DFT results

Compound, Space group, Theory, Remark, Result
AgFeO₃, P4/mbm, DFT (r2SCAN), -, total spin moment per formula unit 3.01 μB
TlF, Pm-3m, DFT (r2SCAN), -, total magnetic moment per formula unit 0.00 μ_B
Cu₂Ni₃, R3̄m, DFT (r2SCAN), the magnetic order is undecided, magnetic moment 0.00 μB/formula unit
Ti3NH4, R-3m, DFT (r2SCAN), -, net moment 0.00 μB/formula unit
BGeNi₄, C2/c, DFT (r2SCAN), -, total magnetic moment 0.00 μB per formula unit
BLaN₂, P1̄, DFT (r2SCAN), -, magnetic moment 0.00 μB/formula unit
Bi₂In₂O₇, Fd3̄m, DFT (r2SCAN), the magnetic order is undecided, total magnetic moment per formula unit 0.6 μ_B
TmScRh2Te2, P-4m2, r2SCAN+rVV10, 4f moments left out, net magnetic moment 0.00 μB/formula unit
AgNpSrTe₃, P2₁/m, r2SCAN+rVV10, -, magnetic moment 4.00 μB per formula unit
Al₃RhSi₂Th₃, P6̄2m, DFT (r2SCAN), -, net magnetic moment 0.00 μB per formula unit
CoCrGa, I4mm, DFT (PBEsol), -, magnetic moment per formula unit 0.16 μB
FeKO₄Sn, Pnma, DFT (r2SCAN), -, net moment per formula unit 0.00 μB
Magnéli phase O₁₅Ti₈, -, DFT (r2SCAN), the magnetic order is undecided, magnetic moment 2.00 μB/formula unit
K₆PtSb₂, R3̄m, r2SCAN+rVV10, -, total spin moment 0.00 μB per formula unit
K₃LaTe₆, R3̄c, r2SCAN+rVV10, -, net magnetic moment 0.00 μB per formula unit
Mn₁₂P₇U₂, P6̄, DFT (r2SCAN), -, net moment 2.95 μB/formula unit
B₂CoO₆Pb, R3̄, LDA+U, another spin order may be lower, total spin moment 3.0 μB per formula unit
sodium hexafluorophosphate, R3̄, r2SCAN0, -, total magnetic moment 0.00 μB/formula unit
ZnBeS2, R3m, DFT (r2SCAN), -, total spin moment per formula unit 0.00 μB
AsSb₃Te₃, R3̄m, r2SCAN+rVV10, -, net magnetic moment 0.00 μB per formula unit
GdPd₂Pt₂, Cmmm, DFT (r2SCAN), -, net moment 7.0 μB/formula unit
Ac₂H₆Ni, P2₁/m, DFT (r2SCAN), -, net moment per formula unit 0.00 μB
CaO₂RuS, P4/mmm, DFT (r2SCAN), doubtful; another spin order may be lower, net magnetic moment 0.91 μB per formula unit
sodium ferrite, C2/m, LAK, -, total magnetic moment per formula unit 0.00 μB
Ce2W9O27, Cmmm, DFT (r2SCAN), the magnetic order is undecided, net moment 1.77 μB/formula unit
Cu₂O₄Pb, I4₁/a, DFT (r2SCAN), -, net magnetic moment 0.00 μB/formula unit
Y3BiO6, Ibca, r2SCAN+rVV10, -, magnetic moment per formula unit 0.00 μB
alpha-Fe2O3, R-3c, RPBE, in its own antiferromagnetic order, magnetic moment 0.00 μB/formula unit
La₂Pu₃, I4/mmm, r2SCAN+rVV10, -, net magnetic moment 5.62 μB per formula unit
Ca₄GeN₄, P2₁/c, DFT (r2SCAN), -, total spin moment 0.00 μB per formula unit
F₆GaV, R3̄, HSEsol, -, magnetic moment 2.0 μB/formula unit
FeS₃U, Cmcm, DFT (PBEsol), another spin order may be lower, magnetic moment per formula unit 2.01 μB